Q: What does r²SCAN give for a dilute Ga solute in Fe3Si (space group Fm-3m, cubic) (remark: it replaces Si; with a chemical potential of -0.62 eV for the replaced atom)?
A: The ΔH_sol (elemental solute reference) is 0.05 eV.

Task: estimate the r²SCAN result for Ra2AlCmO5 (space group P2_1/m, monoclinic).
Answer: electron density-of-states effective mass 0.38 m_0, effective DOS Nc (T = 300 K) 5.8e+18 cm⁻³, ΔE to next CB (same spin) 1.04 eV, valence-band hole effective mass 9.4 m_0, density-of-states mass md* for holes 8.8 m_0 and Nv at 300 K 6.5e+20 cm⁻³

Task: estimate the r²SCAN result for a dilute Sb solute in Mn5Si3-type Zr5Si3 (remark: it replaces Si).
Answer: solution energy at the solubility limit 0.38 eV and solute relaxation volume 8.6 Å³ per solute atom

Task: estimate the r²SCAN result for Y4N2S3 (space group C2/m, monoclinic).
Answer: centre of the most intense infrared absorption band 584 cm^-1, highest infrared intensity among the vibrational modes 3047 km/mol, sum of infrared (IR) band intensities 9012 km/mol and wavenumber of the highest-lying longitudinal polar phonon 703 cm^-1